According to DD-RSH-CAM, Ga replacing Ge (Ga_Ge) in GeSiS3 (P2_1/c) has an ε(+1/0) − Ev of 1.55 eV, an Ec − ε(+1/0) of 1.72 eV, an ε(0/-1) − Ev of 1.74 eV and an Ec − ε(0/-1) of 1.53 eV. At the r²SCAN+rVV10 with HSE06 band edges level, a vacancy on the In sublattice (V_In) in In2AsP (P-4m2) (remark: further charges may be stable) shows an ε(+1/-3) − Ev of 0.80 eV and an Ec − ε(+1/-3) of 0.09 eV.